1. tetragonal Sr2Pd3InSb4 (P-4m2): r2SCAN+rVV10 distance to the convex hull 60 meV atom⁻¹, energy of cohesion 3.83 eV/atom, DOS at EF 0.35 per eV per atom, band-structure Sommerfeld coefficient γ_band 8.2 mJ/(mol K²), mass density 7.49 g/cc, formation energy per atom including spin-orbit coupling -0.726 eV/atom
2. Ag3SiSe4 (I-42m): r2SCAN+rVV10 distance to the convex hull 54 meV atom⁻¹, energy of cohesion 3.37 eV/atom, DOS at EF 0.96 per eV per atom, band-structure Sommerfeld coefficient γ_band 18.08 mJ/(mol K²), mass density 5.63 g/cc
3. monoclinic Cu6Au2Al (C2/m): r2SCAN meta-GGA distance to the convex hull 75 meV atom⁻¹, energy of cohesion 3.81 eV/atom, DOS at EF 0.26 per eV per atom, band-structure Sommerfeld coefficient γ_band 5.49 mJ/(mol K²), mass density 10.96 g/cc, formation energy per atom including spin-orbit coupling -0.061 eV/atom
4. TiFeNiZn (F-43m): r2SCAN meta-GGA distance to the convex hull 109 meV atom⁻¹, energy of cohesion 4.06 eV/atom, DOS at EF 0.61 per eV per atom, band-structure Sommerfeld coefficient γ_band 5.72 mJ/(mol K²), mass density 7.54 g/cc
5. tetragonal ScAsTe (P4/nmm): r2SCAN meta-GGA distance to the convex hull 73 meV atom⁻¹, energy of cohesion 4.14 eV/atom, DOS at EF 0.32 per eV per atom, band-structure Sommerfeld coefficient γ_band 2.22 mJ/(mol K²), mass density 6.12 g/cc, formation energy per atom including spin-orbit coupling -1.080 eV/atom
6. tetragonal LaAg4Al8 (I4/mmm): r2SCAN meta-GGA distance to the convex hull 15 meV atom⁻¹, energy of cohesion 3.59 eV/atom, DOS at EF 0.31 per eV per atom, band-structure Sommerfeld coefficient γ_band 9.5 mJ/(mol K²), mass density 5.63 g/cc
7. tetragonal Sr4Pd3Bi8 (P-4m2): r2SCAN+rVV10 distance to the convex hull 72 meV atom⁻¹, energy of cohesion 3.38 eV/atom, DOS at EF 0.59 per eV per atom, band-structure Sommerfeld coefficient γ_band 20.7 mJ/(mol K²), mass density 8.68 g/cc, formation energy per atom including spin-orbit coupling -0.612 eV/atom
8. orthorhombic Sr3Ni6Sb4As2 (Immm): r2SCAN meta-GGA distance to the convex hull 25 meV atom⁻¹, energy of cohesion 3.90 eV/atom, DOS at EF 0.51 per eV per atom, band-structure Sommerfeld coefficient γ_band 18.0 mJ/(mol K²), mass density 6.93 g/cc, formation energy per atom including spin-orbit coupling -0.617 eV/atom
9. orthorhombic Sc4MgGe4 (Pnma): r2SCAN meta-GGA distance to the convex hull 0.0 meV atom⁻¹, energy of cohesion 4.54 eV/atom, DOS at EF 0.54 per eV per atom, band-structure Sommerfeld coefficient γ_band 11.52 mJ/(mol K²), mass density 4.75 g/cc
10. orthorhombic YRu2Ge3 (Cmcm): r2SCAN meta-GGA distance to the convex hull 103 meV atom⁻¹, energy of cohesion 5.25 eV/atom, DOS at EF 0.34 per eV per atom, band-structure Sommerfeld coefficient γ_band 4.80 mJ/(mol K²), mass density 7.97 g/cc
11. tetragonal BaAu6Ge2 (P4/mmm): r2SCAN meta-GGA distance to the convex hull 51 meV atom⁻¹, energy of cohesion 3.66 eV/atom, DOS at EF 0.29 per eV per atom, band-structure Sommerfeld coefficient γ_band 6.12 mJ/(mol K²), mass density 13.11 g/cc, formation energy per atom including spin-orbit coupling -0.288 eV/atom
12. monoclinic Pd8Bi3Te (Cm): r2SCAN meta-GGA distance to the convex hull 104 meV atom⁻¹, energy of cohesion 3.68 eV/atom, DOS at EF 0.50 per eV per atom, band-structure Sommerfeld coefficient γ_band 14.2 mJ/(mol K²), mass density 11.01 g/cc, formation energy per atom including spin-orbit coupling -0.142 eV/atom
13. CaYRh2 (P4/mmm): r2SCAN meta-GGA distance to the convex hull 18 meV atom⁻¹, energy of cohesion 4.90 eV/atom, DOS at EF 0.35 per eV per atom, band-structure Sommerfeld coefficient γ_band 3.32 mJ/(mol K²), mass density 7.00 g/cc
14. Ca6Zn5Si (Cmmm): r2SCAN meta-GGA distance to the convex hull 67 meV atom⁻¹, energy of cohesion 2.32 eV/atom, DOS at EF 0.47 per eV per atom, band-structure Sommerfeld coefficient γ_band 13.3 mJ/(mol K²), mass density 3.42 g/cc
15. orthorhombic MgTi5Pt6 (Immm): r2SCAN meta-GGA distance to the convex hull 42 meV atom⁻¹, energy of cohesion 5.89 eV/atom, DOS at EF 0.64 per eV per atom, band-structure Sommerfeld coefficient γ_band 18.2 mJ/(mol K²), mass density 12.87 g/cc, formation energy per atom including spin-orbit coupling -0.938 eV/atom
16. Sr2EuReO6 (C2/m): r2SCAN meta-GGA distance to the convex hull 15 meV atom⁻¹, energy of cohesion 5.77 eV/atom, DOS at EF 0.51 per eV per atom, band-structure Sommerfeld coefficient γ_band 12.1 mJ/(mol K²), mass density 7.04 g/cc, formation energy per atom including spin-orbit coupling -2.732 eV/atom